First-principles data

Within DFT (PBE), Cs₂ZrPAs (space group Immm) is found to have a conventional cell volume of 413.9 Å³ and a number of atoms in the cell of 10.